Calculated properties

Rb3Ac2UTe6 (space group C2/m, #12) was studied in r2SCAN+rVV10, where its magnetization equals 0.070 T.
Within r2SCAN+U, KCd2MoF8 (space group P2/m, #10) is found to have a magnetization of 0.19 T.
CrFe2 (space group P-3m1, #164) was studied in DFT-r2SCAN, where its magnetization equals 1.38 T and its spin polarisation P(EF) equals 40 %.
CaLaAg (space group P-62m, #189) was studied in DFT-r2SCAN, where its magnetization equals 0.099 T and its spin polarisation P(EF) equals -21 %.